PbTcI6 (C2/m)
functional: r²SCAN+rVV10
splitting between the top valence band and the next same-spin band: 0.23 eV

SrRuO3 (P63mc)
functional: DFT-r2SCAN
splitting between the top valence band and the next same-spin band: 0.13 eV

MnGa2O4 (Imma)
functional: r²SCAN+U
splitting between the top valence band and the next same-spin band: 0.00 eV

Gd6NpO12 (R-3)
functional: DFT-r2SCAN
splitting between the top valence band and the next same-spin band: 0.21 eV
depth of the opposite-spin valence-band top below the VBM: 0.23 eV

CoTi2O5 (C2/c)
functional: r²SCAN+U
splitting between the top valence band and the next same-spin band: 0.19 eV

K2Nd2PaSe6 (C2/m)
functional: r²SCAN+rVV10
splitting between the top valence band and the next same-spin band: 1.77 eV
depth of the opposite-spin valence-band top below the VBM: 1.77 eV

FeCr2Ti3(PO4)6 (P1)
functional: r²SCAN+U
splitting between the top valence band and the next same-spin band: 0.52 eV
depth of the opposite-spin valence-band top below the VBM: 0.09 eV

Ca3Co2O6 (C2/c)
functional: r²SCAN+U
splitting between the top valence band and the next same-spin band: 0.00 eV

Rb2MnCl4 (I4/mmm)
functional: r²SCAN+U+rVV10
splitting between the top valence band and the next same-spin band: 0.21 eV

Cd2FeGeO4 (P1)
functional: r²SCAN+U
splitting between the top valence band and the next same-spin band: 0.22 eV

MnAs3O9 (C2221)
functional: r²SCAN+U
splitting between the top valence band and the next same-spin band: 0.00 eV

MnCrO4 (C2/m)
functional: r²SCAN+U
splitting between the top valence band and the next same-spin band: 0.07 eV

MgMnSe2 (Pna21)
functional: r²SCAN+rVV10
splitting between the top valence band and the next same-spin band: 0.00 eV

RbCrCl3 (P-1)
functional: r²SCAN+U+rVV10
splitting between the top valence band and the next same-spin band: 0.01 eV

CaCm2S4 (I-42d)
functional: DFT-r2SCAN
splitting between the top valence band and the next same-spin band: 0.17 eV

GaV2O5 (P-1)
functional: r²SCAN+U
splitting between the top valence band and the next same-spin band: 0.05 eV